When gold gallium selenide (AuGaSe₂) (P4₂/m, tetragonal) is calculated with LDA, the unit cell volume is 214.0 Å³ and the number of atoms in the cell is 8. When intermetallic NdYIn₂Al₄ (P4/mmm, tetragonal) is calculated with PBEsol, the unit cell volume is 166.7 Å³, the number of atoms in the cell is 8 and the volume per atom is 20.83 Å³. When ferberite (FeWO4) (P2/c) is calculated with r2SCAN+U+rVV10, the unit cell volume (12 atoms) is 133.8 Å³. When Cl₆Cs₂GeHg (Fm3̄m, cubic) is calculated with HSE06, the unit cell volume (Z = 4) is 1206 Å³. When rock-salt FNa is calculated with PBE, the unit cell volume is 103.6 Å³ and the number of atoms in the cell is 8. When NaRhSb (P4/nmm) is calculated with r2SCAN, the unit cell volume is 133.6 Å³ and the number of atoms in the cell is 6. We ran r2SCAN on Pb₂Se₂SrTe (Imm2, orthorhombic) and found that its unit cell volume is 384.1 Å³ and its number of formula units Z is 2. We ran r2SCAN on BeGaGe₄HNa₄O₁₃ (P1, triclinic) and found that its unit cell volume (Z = 1) is 338.4 Å³. We ran r2SCAN+D3(BJ) on titanium ruthenium oxide (TiRuO₄) (Cmmm, orthorhombic) (remark: doubtful) and found that its unit cell volume (Z = 2) is 126.1 Å³. When titanium selenide (Ti₂Se) (P6₃/mmc, hexagonal) is calculated with revTPSS, the unit cell volume (Z = 2) is 103.1 Å³. When CaSc2O4 (Fd-3m) is calculated with HSE06, the unit cell volume is 744.2 Å³ and the number of atoms in the cell is 56. We ran r2SCANh on Zn2GeTe4 (I-4) and found that its unit cell volume (Z = 2) is 423.1 Å³. We ran MACE-MPA-0 (machine-learned potential) on intermetallic Mg₃Y₃Ir₂Au (P6̄2m, hexagonal) and found that its unit cell volume is 192.1 Å³ and its number of formula units Z is 1. When intermetallic HfTiMn₂Al₂ (Imm2, orthorhombic) is calculated with r2SCAN, the unit cell volume is 192.0 Å³ and the number of formula units Z is 2. We ran PBE on cobalt silicide (Co₂Si) (Fm3̄m, cubic) and found that its unit cell volume is 146.5 Å³, its number of formula units Z is 4 and its volume per atom is 12.21 Å³. We ran r2SCAN+rVV10 on barium tungsten oxide (Ba₅W₂O₁₁) (C2/m, monoclinic) and found that its unit cell volume (Z = 2) is 575.6 Å³. We ran r2SCAN+rVV10 on BRbS₃Tl₂ (P2₁/m, monoclinic) and found that its unit cell volume is 360.6 Å³, its number of formula units Z is 2 and its volume per atom is 25.76 Å³. We ran PBEsol on strontium gold cadmium germanide (SrAuCdGe₂) (I4̄m2, tetragonal) and found that its unit cell volume (10 atoms) is 217.5 Å³. When intermetallic BaAuSn₃ (I4mm, tetragonal) is calculated with r2SCAN, the unit cell volume is 286.0 Å³ and the number of atoms in the cell is 10. We ran HSE06+D3(BJ) on niobium fluoride (NbF₄) (I4/mmm, tetragonal) and found that its unit cell volume is 133.8 Å³ and its number of formula units Z is 2. When barium strontium hafnium oxide (BaSrHf₂O₆) (P4/mmm, tetragonal) is calculated with PBEsol, the unit cell volume is 142.0 Å³, the number of formula units Z is 1 and the volume per atom is 14.20 Å³. When hafnium molybdenum niobium nitride (Hf₂MoNbN₄) (P6̄m2, hexagonal) is calculated with r2SCAN, the unit cell volume (8 atoms) is 87.22 Å³. We ran PBE on Ge₃Pd₂Pt₂Si (I4mm, tetragonal) and found that its unit cell volume is 254.6 Å³ and its number of atoms in the cell is 16. When intermetallic ThRh (Cmcm, orthorhombic) is calculated with PBEsol, the unit cell volume is 179.1 Å³ and the number of formula units Z is 4.